Calculated properties

We ran DFT-LDA on NiZn<sub>2</sub>O<sub>3</sub> (P-3m1, no. 164) and found that its calculated bandgap energy is 0.53 eV.
We ran HSE06 hybrid DFT on Cu<sub>2</sub>NaPSe<sub>4</sub> (I-42m, no. 121) and found that its calculated bandgap energy is 1.96 eV.
When C<sub>24</sub>H<sub>26</sub>CuO<sub>4</sub> (P-1, no. 2) is calculated with HSE06 hybrid DFT, the calculated bandgap energy is 3.65 eV.
We ran r2SCAN meta-GGA on PtRh<sub>2</sub>Co (I-4m2, no. 119) and found that its calculated bandgap energy is 0.00 eV.